DFT results

With HSE06 hybrid DFT, we obtain for a random alloy of MgGe0.875Si0.125As2 [I-42d] a band gap to the lowest conduction band at (0.5, 0.5, 0) on the Brillouin zone boundary of 1.85 eV. With HSE06 hybrid DFT, we obtain for a random substitutional alloy of Cu2ZnSn0.5Ge0.5S4 [I-4] a band gap to the lowest conduction band at (0.5, 0.5, 0) on the Brillouin zone boundary of 1.86 eV.